{"formula": "O3 Sr1 Zr1", "sg": "P4/mbm, no. 127", "xc": "DFT (r2SCAN)", "conventional cell volume (10 atoms) [Å³]": 140.0, "volume per atom [Å³]": 14.00}
{"formula": "F6 Si1 Zn1", "sg": "R-3, no. 148", "xc": "HSE03", "conventional cell volume (hexagonal axes) [Å³]": 282.8, "number of atoms in the cell": 24}